{"formula": "PbSb2Te4", "sg": "R-3m", "xc": "r2SCAN+rVV10", "shear modulus μ [GPa]": 22, "Young's modulus (Y) [GPa]": 54}
{"formula": "CoTe", "sg": "P63/mmc", "xc": "r2SCAN", "shear modulus μ [GPa]": 45, "Young's modulus (Y) [GPa]": 114}
{"formula": "Sm3CoGa2", "sg": "Pnma", "xc": "r2SCAN", "shear modulus μ [GPa]": 19, "Young's modulus (Y) [GPa]": 51}
{"formula": "V47PdN24", "sg": "Cm", "xc": "r2SCAN", "shear modulus μ [GPa]": 145, "Young's modulus (Y) [GPa]": 372}
{"formula": "Zn2AuMn", "sg": "I-4m2", "xc": "r2SCAN", "shear modulus μ [GPa]": 30.6, "Young's modulus (Y) [GPa]": 84.1, "transverse contraction ratio": 0.37, "crystal density [g/cc]": 10.6, "bulk modulus under hydrostatic loading [GPa]": 112, "universal anisotropy index A^U": 2.6}
{"formula": "AlCuHf", "sg": "P-62m", "xc": "r2SCAN", "shear modulus μ [GPa]": 88.1, "Young's modulus (Y) [GPa]": 219, "transverse contraction ratio": 0.24, "crystal density [g/cc]": 9.28, "bulk modulus under hydrostatic loading [GPa]": 142, "universal anisotropy index A^U": 0.36}
{"formula": "InHf4AsN2", "sg": "P-6m2", "xc": "r2SCAN", "shear modulus μ [GPa]": 102, "Young's modulus (Y) [GPa]": 254, "transverse contraction ratio": 0.25, "crystal density [g/cc]": 12.1, "bulk modulus under hydrostatic loading [GPa]": 166, "universal anisotropy index A^U": 0.10}
{"formula": "ordered GaSn0.5Ge0.5Se3", "sg": "Fdd2", "xc": "r2SCAN+rVV10", "shear modulus μ [GPa]": 12, "Young's modulus (Y) [GPa]": 30}
{"formula": "CrB-type HfAl", "sg": "Cmcm", "xc": "r2SCAN", "shear modulus μ [GPa]": 81.4, "Young's modulus (Y) [GPa]": 201, "transverse contraction ratio": 0.23, "crystal density [g/cc]": 9.09, "bulk modulus under hydrostatic loading [GPa]": 124, "universal anisotropy index A^U": 0.58, "measured": "density = 8.97 g/cm³ (Bf type, powder, directly measured density)"}
{"formula": "Pt3La2", "sg": "Immm", "xc": "r2SCAN", "shear modulus μ [GPa]": 26.6, "Young's modulus (Y) [GPa]": 73.7, "transverse contraction ratio": 0.39, "crystal density [g/cc]": 12.4, "bulk modulus under hydrostatic loading [GPa]": 108, "universal anisotropy index A^U": 0.50}
{"formula": "Sn4PdSc", "sg": "I4/mcm", "xc": "r2SCAN", "shear modulus μ [GPa]": 29.1, "Young's modulus (Y) [GPa]": 77.2, "transverse contraction ratio": 0.33, "crystal density [g/cc]": 7.43, "bulk modulus under hydrostatic loading [GPa]": 73.4, "universal anisotropy index A^U": 0.41}
{"formula": "Ir3CoLa2Ge4", "sg": "P-4m2", "xc": "r2SCAN", "shear modulus μ [GPa]": 38.1, "Young's modulus (Y) [GPa]": 105, "transverse contraction ratio": 0.38, "crystal density [g/cc]": 10.8, "bulk modulus under hydrostatic loading [GPa]": 146, "universal anisotropy index A^U": 1.2}
{"formula": "CaSr12Ba5", "sg": "Cmmm", "xc": "r2SCAN", "shear modulus μ [GPa]": 6.5, "Young's modulus (Y) [GPa]": 16.3, "transverse contraction ratio": 0.26, "crystal density [g/cc]": 2.80, "bulk modulus under hydrostatic loading [GPa]": 11.2, "universal anisotropy index A^U": 3.1}
{"formula": "VNb4O12", "sg": "P1", "xc": "r2SCAN+U", "shear modulus μ [GPa]": 57.4, "Young's modulus (Y) [GPa]": 142, "transverse contraction ratio": 0.24, "crystal density [g/cc]": 4.75, "bulk modulus under hydrostatic loading [GPa]": 88.1, "universal anisotropy index A^U": 0.37}
{"formula": "Ti2NiPtGa2", "sg": "P-6m2", "xc": "r2SCAN", "shear modulus μ [GPa]": 64.6, "Young's modulus (Y) [GPa]": 171, "transverse contraction ratio": 0.32, "crystal density [g/cc]": 9.30, "bulk modulus under hydrostatic loading [GPa]": 157, "universal anisotropy index A^U": 0.43}
{"formula": "NiFe4Zr", "sg": "F-43m", "xc": "r2SCAN", "shear modulus μ [GPa]": 74.7, "Young's modulus (Y) [GPa]": 194, "transverse contraction ratio": 0.30, "crystal density [g/cc]": 7.77, "bulk modulus under hydrostatic loading [GPa]": 158, "universal anisotropy index A^U": 0.18}
{"formula": "Zr3Rh2PdZnIn2", "sg": "Amm2", "xc": "r2SCAN", "shear modulus μ [GPa]": 48.1, "Young's modulus (Y) [GPa]": 129, "transverse contraction ratio": 0.34, "crystal density [g/cc]": 8.85, "bulk modulus under hydrostatic loading [GPa]": 136, "universal anisotropy index A^U": 0.77}
{"formula": "SnPtMgCa", "sg": "Cmc21", "xc": "r2SCAN", "shear modulus μ [GPa]": 35.2, "Young's modulus (Y) [GPa]": 90.4, "transverse contraction ratio": 0.28, "crystal density [g/cc]": 7.08, "bulk modulus under hydrostatic loading [GPa]": 68.4, "universal anisotropy index A^U": 0.44}
{"formula": "MoW2Ta3", "sg": "P4/mmm", "xc": "r2SCAN", "shear modulus μ [GPa]": 74.2, "Young's modulus (Y) [GPa]": 203, "transverse contraction ratio": 0.37, "crystal density [g/cc]": 16.6, "bulk modulus under hydrostatic loading [GPa]": 251, "universal anisotropy index A^U": 0.22}
{"formula": "NbSb3(PO4)6", "sg": "R3", "xc": "r2SCAN", "shear modulus μ [GPa]": 30.4, "Young's modulus (Y) [GPa]": 78.5, "transverse contraction ratio": 0.29, "crystal density [g/cc]": 3.62, "bulk modulus under hydrostatic loading [GPa]": 62.5, "universal anisotropy index A^U": 1.3}
{"formula": "Mg4La3Ge4", "sg": "Immm", "xc": "r2SCAN", "shear modulus μ [GPa]": 39.2, "Young's modulus (Y) [GPa]": 97.0, "transverse contraction ratio": 0.24, "crystal density [g/cc]": 5.07, "bulk modulus under hydrostatic loading [GPa]": 60.7, "universal anisotropy index A^U": 0.31}
{"formula": "Mg3Rh7P4", "sg": "C2/m", "xc": "r2SCAN", "shear modulus μ [GPa]": 57.3, "Young's modulus (Y) [GPa]": 155, "transverse contraction ratio": 0.35, "crystal density [g/cc]": 7.52, "bulk modulus under hydrostatic loading [GPa]": 175, "universal anisotropy index A^U": 0.40}
{"formula": "YTaO8Te2", "sg": "Cmce", "xc": "r2SCAN", "shear modulus μ [GPa]": 48.5, "Young's modulus (Y) [GPa]": 121, "transverse contraction ratio": 0.25, "crystal density [g/cc]": 6.52, "bulk modulus under hydrostatic loading [GPa]": 75.3, "universal anisotropy index A^U": 0.73}
{"formula": "Ti5Cu2O11", "sg": "P-1", "xc": "r2SCAN+U", "shear modulus μ [GPa]": 36, "Young's modulus (Y) [GPa]": 97}